{"compound": "PbSi3CGe3", "space_group": "Cm", "method": "PET-MAD-S 1.6 (machine-learned potential)", "cell volume V (16 atoms) [Å³]": 318.2, "volume per atom [Å³]": 19.88}
{"compound": "Ge3SbO4F3", "space_group": "R3", "method": "optPBE-vdW", "cell volume V (hexagonal axes) [Å³]": 561.1, "number of atoms in the cell": 33, "volume per atom [Å³]": 17.00}
{"compound": "CsFeSiO4", "space_group": "F-43m", "method": "r²SCAN", "cell volume V (Z = 4) [Å³]": 516.0, "volume per atom [Å³]": 18.43}
{"compound": "NbCdI4", "space_group": "C2/m", "method": "vdW-DF3-opt1", "cell volume V (Z = 2) [Å³]": 397.3}
{"compound": "Mg3V2O8", "space_group": "Cmce", "method": "HSE", "cell volume V (52 atoms) [Å³]": 572.0}
{"compound": "Ga4P3As", "space_group": "Cm", "method": "GGA-PBE", "cell volume V [Å³]": 347.1, "number of formula units Z": 2}
{"compound": "Ca2BiSbO7", "space_group": "Imma", "method": "HSE", "cell volume V [Å³]": 591.0, "number of formula units Z": 4}
{"compound": "TaNbCo4", "space_group": "F-43m", "method": "GGA-PBEsol", "cell volume V (24 atoms) [Å³]": 292.2, "volume per atom [Å³]": 12.17}
{"compound": "YAu3", "space_group": "Pmmn", "method": "r²SCAN", "cell volume V (Z = 2) [Å³]": 158.6}
{"compound": "Zr2Nb4Mo2Si3Ge", "space_group": "C2", "method": "GGA-PBEsol", "cell volume V [Å³]": 392.2, "number of formula units Z": 2, "volume per atom [Å³]": 16.34}
{"compound": "Sc2AlN3", "space_group": "I4/mmm", "method": "PET-MAD-S 1.6 (machine-learned potential)", "cell volume V [Å³]": 124.8, "number of atoms in the cell": 12}
{"compound": "Sr3CdO4", "space_group": "Pm-3m", "method": "r²SCAN+rVV10", "cell volume V (Z = 1) [Å³]": 127.5}
{"compound": "B2 CoTi", "space_group": "Pm-3m", "method": "RPBE", "cell volume V [Å³]": 27.31, "number of formula units Z": 1, "volume per atom [Å³]": 13.66}
{"compound": "rock-salt CsF", "method": "r²SCAN", "cell volume V (Z = 4) [Å³]": 217.6}
{"compound": "ZnSnN2", "space_group": "R3m", "method": "GGA-PBEsol", "cell volume V (hexagonal axes, 12 atoms) [Å³]": 162.4, "volume per atom [Å³]": 13.53}
{"compound": "TiWSi4", "space_group": "P4/mmm", "method": "GGA-PBEsol", "cell volume V (6 atoms) [Å³]": 81.48}
{"compound": "Be2Ta", "space_group": "P6/mmm", "method": "LDA", "cell volume V [Å³]": 32.94, "number of atoms in the cell": 3, "volume per atom [Å³]": 10.98}
{"compound": "Pb2HfSnO6", "space_group": "P4/mmm", "method": "SevenNet-0 (machine-learned potential)", "cell volume V [Å³]": 141.8, "number of formula units Z": 1, "volume per atom [Å³]": 14.18}
{"compound": "Ni4PdIn", "space_group": "F-43m", "method": "r²SCAN", "cell volume V (Z = 4) [Å³]": 304.3, "volume per atom [Å³]": 12.68}
{"compound": "RbCaSbBr6", "space_group": "P312", "method": "PET-MAD-S 1.6 (machine-learned potential)", "cell volume V (9 atoms) [Å³]": 357.2}
{"compound": "BiSc6S4", "space_group": "P63/mmc", "method": "r²SCAN+rVV10", "cell volume V (Z = 2) [Å³]": 436.9}
{"compound": "Au3GeBi2", "space_group": "I4/mmm", "method": "r²SCAN", "cell volume V [Å³]": 282.6, "number of atoms in the cell": 12, "volume per atom [Å³]": 23.55}
{"compound": "Ra2Fe3O6(O2)", "space_group": "I-42m", "method": "HSE", "cell volume V (Z = 4) [Å³]": 1002}
{"compound": "Ba3CaTe4", "space_group": "P4/mmm", "method": "HSE", "cell volume V [Å³]": 329.1, "number of formula units Z": 1}
{"compound": "Ag16Ga8Al7SbTe32", "space_group": "I-4", "method": "GGA-PBEsol", "cell volume V (Z = 2) [Å³]": 3869}
{"compound": "MgZrIrAl", "space_group": "F-43m", "method": "LDA", "cell volume V (Z = 4) [Å³]": 256.6}
{"compound": "Ru9Rh6PdAu8", "space_group": "C2/m", "method": "r²SCAN", "cell volume V (96 atoms) [Å³]": 1433}
{"compound": "Ba3Ga3NbSi2O14", "space_group": "P321", "method": "r²SCAN", "cell volume V (Z = 1) [Å³]": 328.2}
{"compound": "Hf6Al3CN2", "space_group": "C2/m", "method": "HSE12s", "cell volume V [Å³]": 383.2, "number of formula units Z": 2}
{"compound": "Al2NP", "space_group": "R3m", "method": "GGA-PBE", "cell volume V (hexagonal axes) [Å³]": 184.2, "number of formula units Z": 3}
{"compound": "HfFe2Al", "space_group": "Immm", "method": "HSEsol", "remark": "doubtful: the run may have ended in a false, metastable or unconverged electronic or spin state", "cell volume V (8 atoms) [Å³]": 105.1}
{"compound": "TiSiS", "space_group": "P4/nmm", "method": "r²SCAN", "cell volume V (Z = 2) [Å³]": 89.28, "volume per atom [Å³]": 14.88}